| crystal | symmetry | method | result |
|---|---|---|---|
| Ag2GaBS4 | I-4 | r2SCAN | percent expansion of the a axis for 1% volume expansion 0.27; axial strain εc (%) at a volume strain of 1% 0.46 |
| CaZrGeO5 | P-1 | r2SCAN | percent expansion of the a axis for 1% volume expansion 0.42; per cent change in b-axis length for a unit-cell volume change of 1 per cent 0.17; axial strain εc (%) at a volume strain of 1% 0.40 |
| VO2 | Imm2 | r²SCAN+U | percent expansion of the a axis for 1% volume expansion 0.26; per cent change in b-axis length for a unit-cell volume change of 1 per cent 0.37; axial strain εc (%) at a volume strain of 1% 0.37 |
| Ce3Ni13B2 | P6/mmm | r2SCAN | percent expansion of the a axis for 1% volume expansion 0.39; axial strain εc (%) at a volume strain of 1% 0.22 |
| Mg3Sn2O7 | Cmc21 | r2SCAN | percent expansion of the a axis for 1% volume expansion 0.34; per cent change in b-axis length for a unit-cell volume change of 1 per cent 0.41; axial strain εc (%) at a volume strain of 1% 0.25 |